According to PBEsol, orthorhombic V₂Hf₂SiGe (Cmcm) (remark: doubtful: it relaxed to a cell whose proportions differ from the given one's by over 8%) has an E_f of -0.71 eV/atom.
At the r2SCAN level, monoclinic Bi₂Pd₃Te₂ (C2/m) shows an E_f of -0.32 eV/atom.
At the r²SCAN+U level, monoclinic MnSrF₅ (C2/c) shows an E_f of -3.41 eV/atom.
According to r2SCAN, monoclinic IrSbS (P2₁/c) has an E_f of -0.56 eV/atom.
At the r²SCAN+U level, triclinic CrMg₃Na₆Si₂O₁₂ (P1) shows an E_f of -2.57 eV/atom.
According to r²SCAN+rVV10, trigonal Bi₄Pt₃Te₂ (P31m) has an E_f of -0.31 eV/atom.
According to r2SCAN, triclinic PdP₃O₉ (P1̄) has an E_f of -1.89 eV/atom.
At the r²SCAN+U level, Cs3U2O7 (Cmcm) shows an E_f of -2.90 eV/atom.
At the r2SCAN level, tetragonal AgSr₂O₂F₂ (I4/mmm) shows an E_f of -2.76 eV/atom.
According to r²SCAN+rVV10, Y2Sc2ZrP3 (Pnma) has an E_f of -1.32 eV/atom.
At the PET-OMat-S+D3(BJ) (machine-learned potential) level, trigonal VZrSnS₆ (P3m1) shows an E_f of -0.99 eV/atom.
At the r2SCAN level, monoclinic Mg₂Cd₂SeS₃ (C2) shows an E_f of -1.21 eV/atom.
At the r2SCAN level, monoclinic Sn₂CaBaTe₂O₁₂ (P2₁) shows an E_f of -1.90 eV/atom.
According to r²SCAN+SOC, Au2CdSnTe4 (I-42m) (remark: doubtful: it includes the strain energy of another functional's geometry) has an E_f of -0.19 eV/atom.
At the r2SCAN level, Ba4Cu3Ge20 (Pm-3n) shows an E_f of -0.32 eV/atom.
According to r2SCAN, rhombohedral NdNaO₂ (R3̄m) has an E_f of -2.82 eV/atom.